[r2SCAN + SOC] AgRhGeS4 (Imma), holes (remark: The undoped crystal's own electrons and holes change the coefficient by 10 μV/K or more up to 10¹⁹ per cm³ at 900 K, and the second set's often at heavier doping and lower temperature too. Those values hang on the gap, and on giving electrons and holes the same relaxation time. r2SCAN usually makes a gap too narrow. HSE06 gives these bands a gap of 1.52 eV): absolute Seebeck coefficient S(T = 600 K) at doping level N = 1e+18 cm⁻³ = 700 μV K⁻¹, absolute Seebeck coefficient S(T = 600 K) at doping level N = 1e+19 cm⁻³ = 503 μV K⁻¹, absolute Seebeck coefficient S(T = 600 K) at doping level N = 1e+20 cm⁻³ = 311 μV K⁻¹, absolute Seebeck coefficient S(T = 600 K) at doping level N = 1e+21 cm⁻³ = 154 μV K⁻¹
[HSE06 + SOC] huntite-type YAl3(BO3)4, electron transport: absolute Seebeck coefficient S(T = 600 K) at doping level N = 1e+18 cm⁻³ = -761 μV K⁻¹, absolute Seebeck coefficient S(T = 600 K) at doping level N = 1e+19 cm⁻³ = -562 μV K⁻¹, absolute Seebeck coefficient S(T = 600 K) at doping level N = 1e+20 cm⁻³ = -364 μV K⁻¹, absolute Seebeck coefficient S(T = 600 K) at doping level N = 1e+21 cm⁻³ = -164 μV K⁻¹
[HSE06 + SOC] Ca3AsP (P2_1/c), hole carriers: absolute Seebeck coefficient S(T = 600 K) at doping level N = 1e+18 cm⁻³ = 633 μV K⁻¹, absolute Seebeck coefficient S(T = 600 K) at doping level N = 1e+19 cm⁻³ = 436 μV K⁻¹, absolute Seebeck coefficient S(T = 600 K) at doping level N = 1e+20 cm⁻³ = 246 μV K⁻¹, absolute Seebeck coefficient S(T = 600 K) at doping level N = 1e+21 cm⁻³ = 114 μV K⁻¹
[r2SCAN + SOC] Li4Sr3Ge2N6 (C2/m), hole carriers: absolute Seebeck coefficient S(T = 600 K) at doping level N = 1e+18 cm⁻³ = 689 μV K⁻¹, absolute Seebeck coefficient S(T = 600 K) at doping level N = 1e+19 cm⁻³ = 491 μV K⁻¹, absolute Seebeck coefficient S(T = 600 K) at doping level N = 1e+20 cm⁻³ = 294 μV K⁻¹, absolute Seebeck coefficient S(T = 600 K) at doping level N = 1e+21 cm⁻³ = 121 μV K⁻¹
[r2SCAN + SOC] Pb3Zr2TiO9 (Cm), electron transport: absolute Seebeck coefficient S(T = 600 K) at doping level N = 1e+18 cm⁻³ = -630 μV K⁻¹, absolute Seebeck coefficient S(T = 600 K) at doping level N = 1e+19 cm⁻³ = -433 μV K⁻¹, absolute Seebeck coefficient S(T = 600 K) at doping level N = 1e+20 cm⁻³ = -247 μV K⁻¹, absolute Seebeck coefficient S(T = 600 K) at doping level N = 1e+21 cm⁻³ = -98 μV K⁻¹
[HSE06 + SOC] CoSc7Cl12 (R-3), hole carriers: absolute Seebeck coefficient S(T = 600 K) at doping level N = 1e+18 cm⁻³ = 481 μV K⁻¹, absolute Seebeck coefficient S(T = 600 K) at doping level N = 1e+19 cm⁻³ = 523 μV K⁻¹, absolute Seebeck coefficient S(T = 600 K) at doping level N = 1e+20 cm⁻³ = 363 μV K⁻¹, absolute Seebeck coefficient S(T = 600 K) at doping level N = 1e+21 cm⁻³ = 164 μV K⁻¹
[HSE06 + SOC] CuAlSeS (Cc), electron transport: absolute Seebeck coefficient S(T = 600 K) at doping level N = 1e+18 cm⁻³ = -390 μV K⁻¹, absolute Seebeck coefficient S(T = 600 K) at doping level N = 1e+19 cm⁻³ = -207 μV K⁻¹, absolute Seebeck coefficient S(T = 600 K) at doping level N = 1e+20 cm⁻³ = -115 μV K⁻¹
[HSE06 + SOC] churchite-(Y) (YPO4·2H2O), electron transport: absolute Seebeck coefficient S(T = 600 K) at doping level N = 1e+18 cm⁻³ = -504 μV K⁻¹, absolute Seebeck coefficient S(T = 600 K) at doping level N = 1e+19 cm⁻³ = -308 μV K⁻¹, absolute Seebeck coefficient S(T = 600 K) at doping level N = 1e+20 cm⁻³ = -131 μV K⁻¹, absolute Seebeck coefficient S(T = 600 K) at doping level N = 1e+21 cm⁻³ = -40 μV K⁻¹
[r2SCAN + SOC] InAl2N3 (Cc), hole carriers: absolute Seebeck coefficient S(T = 600 K) at doping level N = 1e+18 cm⁻³ = 755 μV K⁻¹, absolute Seebeck coefficient S(T = 600 K) at doping level N = 1e+19 cm⁻³ = 557 μV K⁻¹, absolute Seebeck coefficient S(T = 600 K) at doping level N = 1e+20 cm⁻³ = 360 μV K⁻¹, absolute Seebeck coefficient S(T = 600 K) at doping level N = 1e+21 cm⁻³ = 174 μV K⁻¹
[HSE06 + SOC] hexagonal WO3 (P6_3/mcm), electron transport: absolute Seebeck coefficient S(T = 600 K) at doping level N = 1e+18 cm⁻³ = -525 μV K⁻¹, absolute Seebeck coefficient S(T = 600 K) at doping level N = 1e+19 cm⁻³ = -333 μV K⁻¹, absolute Seebeck coefficient S(T = 600 K) at doping level N = 1e+20 cm⁻³ = -180 μV K⁻¹, absolute Seebeck coefficient S(T = 600 K) at doping level N = 1e+21 cm⁻³ = -61 μV K⁻¹
[r2SCAN + SOC] Sr3(AsO4)2 (R-3m), electron transport: absolute Seebeck coefficient S(T = 600 K) at doping level N = 1e+18 cm⁻³ = -474 μV K⁻¹, absolute Seebeck coefficient S(T = 600 K) at doping level N = 1e+19 cm⁻³ = -279 μV K⁻¹, absolute Seebeck coefficient S(T = 600 K) at doping level N = 1e+20 cm⁻³ = -111 μV K⁻¹
[HSE06 + SOC] Ba2Ca2P2S (I4/mmm), electrons: absolute Seebeck coefficient S(T = 600 K) at doping level N = 1e+18 cm⁻³ = -482 μV K⁻¹, absolute Seebeck coefficient S(T = 600 K) at doping level N = 1e+19 cm⁻³ = -288 μV K⁻¹, absolute Seebeck coefficient S(T = 600 K) at doping level N = 1e+20 cm⁻³ = -122 μV K⁻¹